Compound; Space group; Case; Method; Remark; Result
F6 Mo1 W1; #148; -; r2SCAN+U; -; magnetization M 0.00 μB/atom
Bi5 Nb4 Rh5; #82; -; HSE06 hybrid DFT; -; "theoretical min. direct gap 1.62 eV; theoretical energy gap including spin-orbit interaction 1.16 eV; theoretical direct band gap with SOC 1.56 eV"
Cu3VO4; Pnma; (100) surface; r2SCAN+U; -; "E_ads(H2O) on a metal or metalloid ion -0.52 eV; E_ads(NH3) on a metal or metalloid ion -0.84 eV; H2O adsorption energy minus NH3 adsorption energy on a metal/metalloid cation 0.32 eV"
Ga2Te2S; Cc; -; r2SCAN+rVV10; -; "average phonon frequency of the Ga atoms 166 1/cm; average phonon frequency of the Te atoms 111 1/cm; average phonon frequency of the S atoms 229 1/cm"
Ba1 F8 Mo1; #89; -; r2SCAN+rVV10; -; formation enthalpy -3.17 eV/atom
Mg1 Ni1 O9 P2 V1; #62; -; r2SCAN+U; -; formation enthalpy -2.46 eV/atom
SrFeRuAs2; I-4m2; 99Ru Mössbauer spectrum; r2SCAN meta-GGA; -; "δIS (Ru, rel. to Ru metal) -0.48 mm/s; Mössbauer quadrupole coupling of ruthenium 0.18 mm/s; electric field gradient Vzz at Ru 2.33 ×10²¹ V/m²; EFG asymmetry (Ru) 0.07"
Ag2 Si1 Te4 Zn1; #82; nitrogen dopant on a tellurium site (NTe); HSE06 hybrid DFT; -; "(0/−1) defect level above the top of the valence band 0.04 eV; (0/−1) defect level below the bottom of the conduction band 1.51 eV"
GdAl0.375Sc0.625O3; Pnma; random alloy; HSE06 hybrid DFT; -; theoretical bandgap 6.31 eV
BiTl2FeO6; R3; -; HSE06 hybrid DFT; not the ground state; "C44 43.88 GPa; maximum site-projected spin moment 4.167 μ_B; Hill-averaged Poisson ratio 0.364; longitudinal wave velocity of the polycrystalline aggregate 4.719 km s⁻¹; S-wave velocity of the polycrystalline material 2.179 km s⁻¹; θD from the mean sound velocity 306.1 K"
C14H12N2NiO4; #14; -; r2SCAN+rVV10; -; "Ni quadrupolar coupling magnitude 75.6 MHz; max. NQR freq. (Ni) 38.5 MHz"
zircon-type TaBO4; -; at 600 K; r2SCAN meta-GGA; -; "frequency at 50% cumulative lattice thermal conductivity 96 1/cm; frequency at 90% cumulative lattice thermal conductivity 279 1/cm"